* Ti4CP2N (11-20) (P-3m1), 6.3 Å film: LDA (remark: doubtful: it includes the strain energy of another functional's geometry) surface energy 2.66 J/m²
* antifluorite Na2Se (Fm-3m): HSE06 calculated band gap 2.98 eV
* Zr5Rh6Zn (Immm): r2SCAN absorption of a small sphere in water (400 to 700 nm) 13 μm²/μm³, absorption of a small sphere in water (700 to 1350 nm) 7.3 μm²/μm³
* TlAgVI6 (C2): r²SCAN+U+rVV10 energy above hull 73 meV/atom, density 5.50 g/cm³, formation energy with spin-orbit coupling -0.393 eV/atom